DFT results

formula & symmetry & theory & result \\
\hline
Pd$_5$PtAl$_2$ & #139 & DFT (r2SCAN) & unit cell volume 233.1 Å³; number of atoms in the cell 16 \\
CuCdAlTe$_3$ & #9 & DFT (r2SCAN) & unit cell volume 715.0 Å³; number of formula units Z 4; volume per atom 29.79 Å³ \\
Sn4GeSSe9 & Cm & r2SCAN+D3(BJ) & unit cell volume 759.9 Å³; number of atoms in the cell 30 \\
BiSbIn$_2$O$_6$ & #31 & hybrid DFT (HSE06) & unit cell volume (20 atoms) 271.0 Å³; volume per atom 13.55 Å³ \\
NaCu$_2$O$_4$ & #88 & r2SCAN+U+rVV10 & unit cell volume 305.8 Å³; number of formula units Z 4; volume per atom 10.92 Å³ \\
RhAuGe$_2$ & #31 & PET-OMAD-S (machine-learned potential) & unit cell volume 130.0 Å³; number of atoms in the cell 8 \\
Ge$_2$SeS & #26 & r2SCAN+rVV10 & unit cell volume 179.0 Å³; number of formula units Z 2; volume per atom 22.38 Å³ \\
AgF2 & P41212 & DFT (r2SCAN) & unit cell volume (12 atoms) 168.0 Å³; volume per atom 14.00 Å³ \\